Calculated properties

- ZnPdRhSr$_{2}$ in Imm2: r²SCAN Pd-site V$_{zz}$ -13.8 ×10²¹ V/m², asymmetry parameter of the electric field gradient at Pd 0.72, Pd NQCC (absolute value) 220 MHz, highest-frequency Pd NQR line 60.9 MHz, Zn-site V$_{zz}$ 7.57 ×10²¹ V/m², asymmetry parameter of the electric field gradient at Zn 0.85
- InMgCa in Pnma: r²SCAN lattice constant a 7.778 Å, b lattice parameter 4.851 Å, unit-cell parameter c 8.753 Å
- ordered Hg$_{0.5}$Zn$_{0.5}$Se in R3m: r²SCAN+rVV10 ΔE$_{f}$ -0.50 eV/atom
- BaGdSi4N7 in P63mc: r²SCAN effective hole mass parallel to the ab plane 6.2 m_e, hole mass parallel to the c-axis 0.81 m_e
- GeSb$_{2}$Te$_{4}$(0001) with a VN(100) overlayer: r²SCAN+rVV10 shortest nearest-neighbor distance across the interface 3.08 Å
- Sn$_{4}$AuAg in P2/m: r²SCAN interband ε$_{2}$ at 0.5 eV 82, interband ε$_{2}$ at 0.75 eV 55, interband ε$_{2}$ at 1 eV 47, interband ε$_{2}$ at 1.25 eV 40, interband ε$_{2}$ at 1.5 eV 30, interband ε$_{2}$ at 2 eV 14
- In$_{4}$As$_{3}$P in P-43m: r²SCAN and r²SCAN+rVV10 high-frequency dielectric constant 12.1, ionic part of the relative permittivity 2.88, index of refraction (n) 3.47, refractive index anisotropy (Δn) 0.000, sub-gap reflectivity R 0.306, electronic polarizability volume 41.2 Å³ per formula unit
- AgLiO$_{2}$ in P4$_{2}$/mmc: r²SCAN mean Bader effective charge Q$_{B}$ of Li 0.89 e, mean Bader effective charge Q$_{B}$ of Ag 1.12 e, mean Bader effective charge Q$_{B}$ of O -1.00 e